Within r²SCAN, orthorhombic LuAlF6 (No. 65) is found to have a total spin moment of 0.00 μB per formula unit.

orthorhombic TaVO4 (No. 65) was studied in PBE (remark: other calculations of this phase find no net moment), where its total spin moment equals 1.95 μB per formula unit.

orthorhombic K2HfO3 (No. 71) was studied in r2SCAN+rVV10, where its total spin moment equals 0.00 μB per formula unit.

tetragonal ScNi4As2 (No. 136) was studied in r²SCAN, where its total spin moment equals 0.00 μB per formula unit.

Within MS-B86bl, tetragonal Tl2VCl5Br (No. 107) (remark: another spin order may be lower) is found to have a total spin moment of 1.00 μB per formula unit.

Within r2SCAN+rVV10, triclinic C6H6CeNO8S (No. 2) is found to have a total spin moment of 1.00 μB per formula unit.

orthorhombic Y2Ir (No. 58) was studied in r²SCAN, where its total spin moment equals 0.00 μB per formula unit.

orthorhombic Co2P (No. 38) was studied in r²SCAN, where its total spin moment equals 0.00 μB per formula unit.

Within HSE06, Tl2MnSnTe4 (I-42m) is found to have a total spin moment of 0.00 μB per formula unit.

trigonal LaMg4Ir (No. 154) was studied in r²SCAN, where its total spin moment equals 0.00 μB per formula unit.

Within r²SCAN, tetragonal MoCr2Si (No. 131) is found to have a total spin moment of 0.00 μB per formula unit.

Within BLYP, TaFe2 (P63/mmc) is found to have a total spin moment of 0.85 μB per formula unit.